DFT results

## Li<sub>2</sub>IrF<sub>6</sub> (P4<sub>2</sub>/mnm)
r²SCAN results
number of 5d electrons per iridium atom in filled states: 6.4
mean energy of the filled iridium 5d states measured from the valence band edge: -3.38 eV
number of 2p electrons per fluorine atom in filled states: 5.6
mean energy of the filled fluorine 2p states measured from the valence band edge: -4.71 eV

## Sr<sub>2</sub>RhPt<sub>3</sub>As<sub>4</sub> (P-4m2)
r²SCAN results
number of 4d electrons per rhodium atom in filled states: 8.4
occupied Rh 4d band center relative to the Fermi level: -2.36 eV
number of 5d electrons per platinum atom in filled states: 8.9
occupied Pt 5d band center relative to the Fermi level: -3.85 eV
number of 4s electrons per arsenic atom in filled states: 1.7
occupied As 4s band center relative to the Fermi level: -11.75 eV

## Ag<sub>2</sub>PdAlF<sub>6</sub> (P-1)
r²SCAN results
number of 4d electrons per silver atom in filled states: 9.9
mean energy of the filled silver 4d states measured from the valence band edge: -1.95 eV
number of 4d electrons per palladium atom in filled states: 8.9
mean energy of the filled palladium 4d states measured from the valence band edge: -1.12 eV
number of 3p electrons per aluminum atom in filled states: 0.5
mean energy of the filled aluminum 3p states measured from the valence band edge: -6.09 eV

## CsCaGaTe<sub>3</sub> (Cmcm)
r²SCAN+rVV10 results
number of 5p electrons per cesium atom in filled states: 6.0
mean energy of the filled cesium 5p states measured from the valence band edge: -8.58 eV
number of 4s electrons per gallium atom in filled states: 1.2
mean energy of the filled gallium 4s states measured from the valence band edge: -6.80 eV
number of 4p electrons per gallium atom in filled states: 2.0
number of 5s electrons per tellurium atom in filled states: 1.8

## Ca<sub>2</sub>Pt<sub>3</sub>AuGa<sub>4</sub> (P-4m2)
r²SCAN results
number of 4p electrons per gallium atom in filled states: 2.4
occupied Ga 4p band center relative to the Fermi level: -3.48 eV

## La<sub>3</sub>AsP<sub>2</sub> (I4/mmm)
r²SCAN+rVV10 results
number of 5d electrons per lanthanum atom in filled states: 1.9
number of 4f electrons per lanthanum atom in filled states: 0.2
occupied La 4f band center relative to the Fermi level: -1.15 eV
number of 4s electrons per arsenic atom in filled states: 1.6
occupied As 4s band center relative to the Fermi level: -9.48 eV
number of 4p electrons per arsenic atom in filled states: 3.9

## YNi<sub>9</sub>Si<sub>3</sub> (C2/m)
r²SCAN results
number of 4d electrons per yttrium atom in filled states: 2.3
occupied Y 4d band center relative to the Fermi level: -3.20 eV
number of 3d electrons per nickel atom in filled states: 8.9
occupied Ni 3d band center relative to the Fermi level: -2.10 eV
number of 3p electrons per silicon atom in filled states: 3.1
occupied Si 3p band center relative to the Fermi level: -5.04 eV

## Sr2CuRh3O8 (Cm)
r²SCAN+U results
number of 3d electrons per copper atom in filled states: 9.3
mean energy of the filled copper 3d states measured from the valence band edge: -3.69 eV
number of 4d electrons per rhodium atom in filled states: 7.2
mean energy of the filled rhodium 4d states measured from the valence band edge: -2.60 eV
number of 2p electrons per oxygen atom in filled states: 5.0
mean energy of the filled oxygen 2p states measured from the valence band edge: -3.95 eV

## ZrCo<sub>2</sub>Al<sub>5</sub> (I4/mmm)
r²SCAN results
number of 4d electrons per zirconium atom in filled states: 3.5
occupied Zr 4d band center relative to the Fermi level: -2.13 eV
number of 3d electrons per cobalt atom in filled states: 8.1
occupied Co 3d band center relative to the Fermi level: -1.83 eV
number of 3p electrons per aluminum atom in filled states: 2.2
occupied Al 3p band center relative to the Fermi level: -3.74 eV

## Ga<sub>3</sub>Sn(BO<sub>3</sub>)<sub>4</sub> (R32)
r²SCAN results
number of 4s electrons per gallium atom in filled states: 0.5
mean energy of the filled gallium 4s states measured from the valence band edge: -8.67 eV
number of 4p electrons per gallium atom in filled states: 0.8
mean energy of the filled gallium 4p states measured from the valence band edge: -6.51 eV
number of 5s electrons per tin atom in filled states: 1.4
mean energy of the filled tin 5s states measured from the valence band edge: -5.47 eV

## C<sub>7</sub>H<sub>2</sub>BrF<sub>4</sub>NO (P-1)
r²SCAN+rVV10 results
number of 2p electrons per carbon atom in filled states: 2.4
mean energy of the filled carbon 2p states measured from the valence band edge: -5.90 eV
number of 1s electrons per hydrogen atom in filled states: 0.5
mean energy of the filled hydrogen 1s states measured from the valence band edge: -6.74 eV
number of 2p electrons per oxygen atom in filled states: 4.5
mean energy of the filled oxygen 2p states measured from the valence band edge: -4.54 eV

## NaGa<sub>2</sub>PaI<sub>8</sub> (P2/m)
r²SCAN+rVV10 results
number of 4s electrons per gallium atom in filled states: 1.9
mean energy of the filled gallium 4s states measured from the valence band edge: -3.67 eV
number of 4p electrons per gallium atom in filled states: 1.2
number of 6d electrons per protactinium atom in filled states: 2.8
number of 5f electrons per protactinium atom in filled states: 1.7
mean energy of the filled protactinium 5f states measured from the valence band edge: -1.93 eV